KNaI2O6 in P21/c was studied in a symmetry test for piezoelectricity, where its maximum energy harvesting figure of merit e31,f²/ε equals 0.0 GPa, its piezoelectric d coefficient for hydrostatic loading equals 0.0 pC/N, its maximum shear piezoelectric coefficient equals 0.0 pC/N and its k²_max (thickness-shear mode) equals 0.0 %.